Computed values

Q: What does revPBE give for cubic ordered Ba₀.₅Sr₀.₅TiO₃ (space group Fm3̄m, cubic)?
A: The volume of the conventional unit cell is 517.6 Å³ and the number of atoms in the cell is 40.

Q: What does PET-MAD-S 1.6 (machine-learned potential) give for diamond cubic Si?
A: The unit cell volume (8 atoms) is 161.3 Å³.

Q: What does DFT-LDA give for tetragonal RuCaO₃ (space group I4/mcm, tetragonal) (remark: doubtful)?
A: The volume of the unit cell (20 atoms) is 220.0 Å³ and the volume per atom is 11.00 Å³.

Task: estimate the DFT (PBEsol) result for TiNiGe2 (space group Pmn21).
Answer: volume of the unit cell 114.5 Å³ and number of atoms in the cell 8

Q: What does DFT (PBE) give for orthorhombic Mg₅S₃SeTe (space group Imm2, orthorhombic)?
A: The volume of the conventional unit cell is 516.0 Å³ and the number of formula units Z is 2.

Task: estimate the EAM (force field) result for cubic AuPt₃ (space group Pm3̄m, cubic).
Answer: volume of the conventional unit cell 64.56 Å³ and number of atoms in the cell 4

Task: estimate the optB88-vdW result for tetragonal ReMnNb₁₀ (space group I4/mmm, tetragonal).
Answer: unit cell volume 411.2 Å³ and number of atoms in the cell 24

Task: estimate the DFT (PBE) result for orthorhombic Ni₃Cs₂Se₄ (space group Fmmm, orthorhombic).
Answer: cell volume 1026 Å³ and number of formula units Z 4

Q: What does r²SCAN+rVV10 give for triclinic Ti₂SiS₅ (space group P1, triclinic)?
A: The conventional cell volume is 1630 Å³ and the number of formula units Z is 10.

Task: estimate the r2SCAN meta-GGA result for hexagonal Co₃ScB₂ (space group P6/mmm, hexagonal).
Answer: unit cell volume (6 atoms) 60.13 Å³

Task: estimate the PET-OMAD-S (machine-learned potential) result for corundum-type In₂S₃.
Answer: cell volume V (hexagonal axes, Z = 6) 659.5 Å³

Q: What does PET-OMat-S (machine-learned potential) give for CuAu-I ordered InGaAs2 (space group P-4m2)?
A: The unit-cell volume is 106.8 Å³ and the number of formula units Z is 1.

Task: estimate the r2SCAN meta-GGA result for hexagonal Ni₆Ge₂As (space group P6̄2m, hexagonal).
Answer: volume of the unit cell 107.6 Å³ and number of atoms in the cell 9

Q: What does r²SCAN+rVV10 give for scheelite YLiF₄?
A: The unit cell volume (24 atoms) is 282.0 Å³.

Task: estimate the PET-OMAD-S (machine-learned potential) result for monoclinic ordered LiIn₂BiSe₁.₅S₀.₅ (space group C2, monoclinic).
Answer: volume of the conventional unit cell 690.9 Å³, number of atoms in the cell 24 and volume per atom 28.79 Å³

Task: estimate the MACE-MPA-0 (machine-learned potential) result for cubic SnTiBa₂O₆ (space group Fm3̄m, cubic).
Answer: unit cell volume 550.7 Å³, number of atoms in the cell 40 and volume per atom 13.77 Å³

Q: What does rev-vdW-DF2 give for monoclinic AlB₂N₃ (space group Cm, monoclinic)?
A: The cell volume V is 104.7 Å³ and the number of formula units Z is 2.

Q: What does r2SCAN meta-GGA give for rhombohedral InBiS₂ (space group R3m, rhombohedral)?
A: The conventional cell volume (hexagonal axes, Z = 3) is 331.3 Å³.

Task: estimate the DFT (PBEsol) result for Hf3Ge2 (space group P4/mbm).
Answer: unit-cell volume 183.2 Å³ and number of atoms in the cell 10

Task: estimate the r²SCAN+D3(BJ) result for elpasolite InAgCs₂Cl₆.
Answer: cell volume 1141 Å³ and number of atoms in the cell 40

Task: estimate the HSE06 hybrid DFT result for Ba8CaSe3Te6 (space group P31m).
Answer: cell volume 719.1 Å³ and number of formula units Z 1

Task: estimate the AM05 result for CsHS (space group P21/m).
Answer: unit cell volume (6 atoms) 190.5 Å³ and volume per atom 31.75 Å³

Task: estimate the PET-OMAD-S (machine-learned potential) result for InGaTe2 (space group R-3m).
Answer: conventional cell volume (hexagonal axes) 320.5 Å³ and number of formula units Z 3

Q: What does MACE-MPA-0 (machine-learned potential) give for La2NTe (space group P4/nmm)?
A: The unit-cell volume is 216.4 Å³, the number of formula units Z is 2 and the volume per atom is 27.05 Å³.

Q: What does r²SCAN+U give for rhombohedral CrFeO₃ (space group R3̄, rhombohedral)?
A: The cell volume (hexagonal axes) is 298.2 Å³ and the number of formula units Z is 6.

Q: What does SevenNet-l3i5 (machine-learned potential) give for tetragonal PdPt₂Co₃ (space group P4/mmm, tetragonal)?
A: The unit cell volume is 81.27 Å³ and the number of atoms in the cell is 6.

Task: estimate the r2SCAN meta-GGA result for Cd3Se2Te (space group C2).
Answer: cell volume V 330.1 Å³ and number of atoms in the cell 12

Q: What does r2SCAN meta-GGA give for tetragonal Lu₂Ba₃O₆ (space group I4/mmm, tetragonal)?
A: The volume of the conventional unit cell is 395.7 Å³, the number of formula units Z is 2 and the volume per atom is 17.99 Å³.

Q: What does rVV10 give for Mg4BrClI6 (space group Cm)?
A: The volume of the unit cell is 780.9 Å³, the number of atoms in the cell is 24 and the volume per atom is 32.54 Å³.

Task: estimate the HSE06+D3 result for triclinic ordered AuAsSe₀.₂₅S₀.₇₅ (space group P1, triclinic).
Answer: unit cell volume (12 atoms) 267.6 Å³ and volume per atom 22.30 Å³

Task: estimate the r2SCAN meta-GGA result for hexagonal Cu₂CaH₂ (space group P6/mmm, hexagonal).
Answer: unit cell volume (Z = 1) 58.15 Å³

Task: estimate the r²SCAN+rVV10 result for hexagonal Al₃PtNb₂ (space group P6₃/mmc, hexagonal).
Answer: unit-cell volume (12 atoms) 186.8 Å³